DFT results

Crystal	Symmetry	Method	Result
TaBe2C2	P-3m1	DFT (r2SCAN)	cell volume (5 atoms) 42.75 Å³
CoFe	Cmmm	MACE-MPA-0 (machine-learned potential)	cell volume (Z = 2) 46.40 Å³
Cs2KRbAs6	Fmm2	DFT-PBEsol	cell volume 1440 Å³; number of formula units Z 4; volume per atom 36.01 Å³
SrSc2O2	P4/nmm	DFT (r2SCAN)	cell volume 1220 Å³; number of atoms in the cell 60; volume per atom 20.33 Å³
Cs8Hf4AsF21	Pm	DFT (r2SCAN)	cell volume (Z = 1) 725.9 Å³; volume per atom 21.35 Å³
NaGeSi5	Pnma	DFT (r2SCAN)	cell volume 544.0 Å³; number of atoms in the cell 28
GdCoNi4	Cmmm	PET-OMat-S (machine-learned potential)	cell volume (Z = 2) 164.5 Å³; volume per atom 13.71 Å³
V2WC2	P63mc	DFT (r2SCAN)	cell volume (10 atoms) 106.5 Å³; volume per atom 10.65 Å³